Within r2SCAN, Co2FeGe3 in Cmmm is found to have a unit cell volume (Z = 2) of 169.6 Å³ and a volume per atom of 14.13 Å³.